{"compound": "triclinic Fe3IBr7", "space_group": "P1", "method": "r2SCAN+U+rVV10", "energy above the convex hull [meV per atom]": 80, "ρ [g/cm^3]": 4.61, "heat of formation with spin-orbit effects included [eV/atom]": -0.615}
{"compound": "cubic YLaPdCu", "space_group": "F-43m", "method": "SevenNet-0 (machine-learned potential)", "lowest ω_opt(Γ) (< 0 if imaginary) [1/cm]": 32.99}
{"compound": "tetragonal Sr4SbAsO", "space_group": "I4mm", "system": "point defect V_O", "method": "HSE", "remark": "further charges may be stable", "(2+/+) level relative to the valence band maximum [eV]": 0.14, "(2+/+) level's depth below the conduction band minimum [eV]": 1.60, "(+/0) level relative to the valence band maximum [eV]": 1.47, "(+/0) level's depth below the conduction band minimum [eV]": 0.27}
{"compound": "monoclinic Mn2AuBr8", "space_group": "C2/m", "method": "HSE", "theoretical bandgap Eg for a single spin orientation [eV]": 1.98}
{"compound": "orthorhombic Rh3Zn3Ga", "space_group": "Cmmm", "method": "r²SCAN", "ΔEf [eV/atom]": -0.51}
{"compound": "triclinic GaPOSe3", "space_group": "P1", "method": "r²SCAN", "remark": "without LO-TO splitting", "highest phonon wavenumber at q = 0 (without LO–TO splitting) [1/cm]": 962}
{"compound": "Sn2Si2O7", "space_group": "P-1", "method": "HSE", "theoretical electronic band gap [eV]": 4.04}
{"compound": "Heusler MnFe2Si", "method": "DFT-LDA", "orbital moment of the most magnetic element [μB]": 0.017}
{"compound": "C12H10O12Pb3", "space_group": "C2/c", "method": "r2SCAN+rVV10 shifted to the HSE06 gap", "photon energy at which the direct absorption coefficient reaches 1 μm⁻¹ [eV]": 5.41, "theoretical E_onset − Eg [eV]": 0.11, "photon energy at which the direct absorption coefficient reaches 10 μm⁻¹ [eV]": 5.67, "absorption coefficient at 589 nm from direct transitions [per μm]": 0.00, "ideal solar cell efficiency η (thickness L = 0.5 μm, direct absorption) [%]": 0.0}
{"compound": "triclinic SrAgF6", "space_group": "P-1", "method": "r²SCAN", "mh* at 2° from [111] [m_e]": 2.5, "mh* at 24° from [10−1] [m_e]": 8.5, "mh* at 9° from [01−1] [m_e]": 49}
{"compound": "monoclinic SrNb5Se8", "space_group": "C2/m", "method": "r²SCAN", "Bader volume averaged over Sr sites [Å³]": 19.0, "Bader volume averaged over Nb sites [Å³]": 14.6, "Bader volume averaged over Se sites [Å³]": 25.3}
{"compound": "trigonal cuprous hexafluoroantimonate", "space_group": "P3m1", "method": "MS0", "net magnetization [μB/atom]": 0.08}
{"compound": "orthorhombic Be2PN3", "space_group": "Cmc21", "method": "r²SCAN", "remark": "signs depend on the cell's orientation", "linear electro-optic coefficient r33 [pm/V]": 0.81, "linear electro-optic coefficient r13 [pm/V]": 0.17, "linear electro-optic coefficient r51 [pm/V]": 0.16, "linear electro-optic coefficient r42 [pm/V]": 0.11, "linear electro-optic coefficient r23 [pm/V]": 0.11}
{"compound": "monoclinic Ag3CuRh2O6", "space_group": "C2/m", "method": "r²SCAN", "single-crystal elastic constant C44 [GPa]": 14.0, "single-crystal elastic constant C55 [GPa]": 14.1, "single-crystal elastic constant C66 [GPa]": 62.2, "single-crystal elastic constant C15 [GPa]": 2.0, "single-crystal elastic constant C25 [GPa]": -2.1, "single-crystal elastic constant C35 [GPa]": -0.5}
{"compound": "Li interstitial at the interface between Ge and the Si(001) substrate", "system": "at a coverage of 1.69 × 10¹⁴ atoms cm⁻²", "method": "HSE", "ΔE_seg (bulk Si → interface) [eV]": -0.01, "ΔE_seg (bulk Ge → interface) [eV]": -0.09, "transfer energy from bulk Si to bulk Ge [eV]": 0.08}
{"compound": "monoclinic C16H12CoN2O6", "space_group": "P21/c", "system": "1s core orbital of carbon, reference: graphite, in space group 194", "method": "r²SCAN", "binding energy below the valence band edge [eV]": 284.68, "BE shift [eV]": 0.28, "initial-state term of the binding energy shift ΔEB [eV]": -0.70, "final-state screening contribution to the chemical shift [eV]": 0.98}
{"compound": "tetragonal CsKNa2Te2", "space_group": "P4mm", "system": "under biaxial strain of +2.4% in the (110) plane", "method": "DD-RSH-CAM", "theoretical lowest direct bandgap [eV]": 3.436}
{"compound": "monoclinic Sc6AuAs2Se3", "space_group": "C2/m", "method": "r²SCAN", "modulus of elasticity in shear [GPa]": 43.7, "Young's modulus [GPa]": 112, "Poisson ratio (ν)": 0.28, "ρ [g/cm^3]": 5.70, "bulk modulus [GPa]": 86.3, "universal anisotropy index A^U": 1.1}
{"compound": "monoclinic Zr2Ni6Zn", "space_group": "C2/m", "method": "r²SCAN", "unscreened intraband plasma energy [eV]": 2.85, "lowest bare plasma energy over all polarisations [eV]": 2.53, "ħω of the lowest plasmon [eV]": 15.29, "plasmonic quality factor −ε1/ε2 at 633 nm": 0.29, "αs (opaque sample) [%]": 36, "light transmittance τv of a 10 nm layer [%]": 23}
{"compound": "MgIn4Sn", "space_group": "C2/c", "method": "r²SCAN", "electric field gradient Vzz at Mg [×10²¹ V/m²]": -0.42, "EFG asymmetry parameter η at the Mg site": 0.97, "size of the Mg NMR quadrupolar coupling CQ [MHz]": 2.02, "highest Mg NQR frequency [MHz]": 0.538, "electric field gradient Vzz at Sn [×10²¹ V/m²]": -9.25, "EFG asymmetry parameter η at the Sn site": 0.43}
{"compound": "rhombohedral SrBi2O3(TeO3)", "space_group": "R3", "method": "r²SCAN", "minimum Te–O interatomic distance [Å]": 1.91, "minimum Bi–O interatomic distance [Å]": 2.18, "minimum Sr–O interatomic distance [Å]": 2.49}
{"compound": "cubic ScTiRhPt", "space_group": "F-43m", "method": "r²SCAN", "wavelength of the reflectance dip [nm]": 510, "reflectance R(λ_dip) [%]": 30}
{"compound": "SrNi5As3", "space_group": "Cmcm", "system": "(010) surface, no spin", "method": "r²SCAN", "WF [eV]": 3.75}
{"compound": "Sc3CoC4", "space_group": "Immm", "method": "r²SCAN", "volume-specific absorption cross-section σ_abs/V of a small sphere in H₂O (400–700 nm) [μm²/μm³]": 14, "volume-specific absorption cross-section σ_abs/V of a small sphere in H₂O (700–1350 nm) [μm²/μm³]": 6.1}